Calculated properties

[PBEsol+DMFT] Mo2VSn2Se10 [P-3m1, #164]: electronic specific-heat coefficient γ = 39.11 mJ/(mol K²)
[PBEsol+DMFT] MgNiSi [P4/nmm], (100) surface, 3.8 Å film: electronic specific-heat coefficient γ = 5.178 mJ/(mol K²)
[PBEsol+DMFT] PtVS4 [C2/m, #12], freestanding sheet, number of layers: 2: electronic specific-heat coefficient γ = 16.278 mJ/(mol K²)
[PBEsol+DMFT] Sc2TiO [Cmmm]: electronic specific-heat coefficient γ = 10.568 mJ/(mol K²)
[PBEsol+DMFT] Ni3Pt5 [R-3m, #166]: electronic specific-heat coefficient γ = 83.44 mJ/(mol K²)
[PBEsol+DMFT] Co2IrW [Cmcm, #63], -1.6% biaxial strain parallel to (010): electronic specific-heat coefficient γ = 12.648 mJ/(mol K²)
[PBEsol+DMFT] Ni5Co [Cmmm, #65]: electronic specific-heat coefficient γ = 151.38 mJ/(mol K²)
[PBEsol+DMFT] NiNdSb2 [P4/nmm, #129]: electronic specific-heat coefficient γ = 7.588 mJ/(mol K²)
[PBEsol+DMFT] MgNi2Al [Fm-3m]: electronic specific-heat coefficient γ = 5.728 mJ/(mol K²)
[PBEsol+DMFT] GaFeMnNb [P-43m, #215], constrained to the VMnFeGa lattice (remark: doubtful: a control may not isolate what it is meant to, or may not be quite as described): electronic specific-heat coefficient γ = 23.216 mJ/(mol K²)
[PBEsol+DMFT] Ru3V5 [Cmmm, #65]: electronic specific-heat coefficient γ = 16.032 mJ/(mol K²)
[PBEsol+DMFT] CrMg2N3 [C2/c, #15], constrained to the Mg2WN3 lattice: electronic specific-heat coefficient γ = 50.082 mJ/(mol K²)
[PBEsol+DMFT] RhFe4Cr [F-43m, #216], +1.5% biaxial strain parallel to (001): electronic specific-heat coefficient γ = 143.16 mJ/(mol K²)
[PBEsol+DMFT] AlNi2Co [R-3m, #166]: electronic specific-heat coefficient γ = 37.356 mJ/(mol K²)
[PBEsol+DMFT] Co3Si [Pm-3m]: electronic specific-heat coefficient γ = 31.640 mJ/(mol K²)
[PBEsol+DMFT] CrFe2Pd2 [Fmmm]: electronic specific-heat coefficient γ = 72.65 mJ/(mol K²)